{"compound": "La2Ir2Ga3", "space_group": "C2/m, No. 12", "method": "PET-OMAD-S (machine-learned potential)", "unit cell volume (14 atoms) [Å³]": 281.2}
{"compound": "TlBiS2", "space_group": "R-3m", "method": "r2SCAN+rVV10", "cell volume (hexagonal axes, 12 atoms) [Å³]": 321.0}
{"compound": "α-manganese molybdate", "method": "vdW-DF2", "cell volume [Å³]": 722.9, "number of formula units Z": 8}
{"compound": "CSi7", "space_group": "R3, No. 146", "method": "DFT-PBE", "cell volume (hexagonal axes) [Å³]": 388.5, "number of formula units Z": 3}
{"compound": "Ga4AlP5", "space_group": "R3m", "method": "PET-MAD-S 1.6 (machine-learned potential)", "cell volume (hexagonal axes) [Å³]": 608.6, "number of formula units Z": 3}
{"compound": "cristobalite-type aluminum phosphate", "space_group": "I-4, No. 82", "method": "PET-OMAD-S+D3(BJ) (machine-learned potential)", "volume of the conventional unit cell (12 atoms) [Å³]": 178.4}
{"compound": "La3BiSe3", "space_group": "P4/nmm, No. 129", "method": "r2SCAN+rVV10", "volume of the unit cell [Å³]": 404.2, "number of formula units Z": 2}
{"compound": "HfNbCS", "space_group": "P-6m2, No. 187", "method": "MACE-MPA-0 (machine-learned potential)", "unit cell volume (Z = 2) [Å³]": 114.9, "volume per atom [Å³]": 14.36}
{"compound": "BeGa2SiN4", "space_group": "I-4, No. 82", "method": "DFT-r2SCAN", "unit-cell volume (Z = 2) [Å³]": 156.3}
{"compound": "hafnium disulfide", "space_group": "R-3m, No. 166", "method": "MACE-MPA-0+D3(BJ) (machine-learned potential)", "conventional cell volume (hexagonal axes, Z = 3) [Å³]": 198.8, "volume per atom [Å³]": 22.09}
{"compound": "Ba4ZnTiOs2O12", "space_group": "R-3m", "method": "DFT-r2SCAN", "cell volume V (hexagonal axes) [Å³]": 785.4, "number of atoms in the cell": 60}
{"compound": "CaCuO2", "space_group": "P4/mmm, No. 123", "method": "r2SCAN+D3(BJ)", "unit-cell volume (Z = 1) [Å³]": 45.79}
{"compound": "MoHg6As7P7", "space_group": "R3", "method": "r2SCAN+rVV10", "cell volume V (hexagonal axes, 63 atoms) [Å³]": 1503, "volume per atom [Å³]": 23.85}
{"compound": "GaAl3PAs3", "space_group": "Cm, No. 8", "method": "WC", "unit cell volume [Å³]": 357.1, "number of formula units Z": 2}
{"compound": "gadolinium manganite", "space_group": "Pnma, No. 62", "method": "AM05", "conventional cell volume (Z = 4) [Å³]": 224.0}
{"compound": "Rb2UO2Cl4", "space_group": "C2/m", "method": "DFT-r2SCAN", "unit-cell volume [Å³]": 484.0, "number of atoms in the cell": 18}